SrCaO2 [P4/mmm] by PET-OMat-S (machine-learned potential) → unit-cell volume 64.03 Å³, number of formula units Z 1
C$_2$N$_2$Te$_2$ [P2$_1$2$_1$2$_1$] by r2SCAN+D3(BJ) → unit cell volume 559.6 Å³, number of formula units Z 4
barium tantalum tin oxide Ba$_2$TaSnO$_6$ [P4/mmm] by TM → volume of the conventional unit cell 145.7 Å³, number of atoms in the cell 10
intermetallic TaWNbRu [F$\bar{4}$3m] by LDA → unit-cell volume 247.4 Å³, number of formula units Z 4
yttrium tungsten nitride YWN$_3$ [R3c] by PET-OMat-S+D3(BJ) (machine-learned potential) → volume of the unit cell (hexagonal axes, 30 atoms) 363.8 Å³
CuTeSeBr [P21/c] by r2SCAN+rVV10 → unit cell volume 426.2 Å³, number of formula units Z 4
intermetallic Ti$_6$Co$_7$Ga$_{16}$ [I4/mmm] by r2SCAN → conventional cell volume 801.0 Å³, number of atoms in the cell 58
gallium aluminum arsenide GaAl$_2$As$_3$ [P3m1] by LDA → volume of the unit cell 133.6 Å³, number of formula units Z 1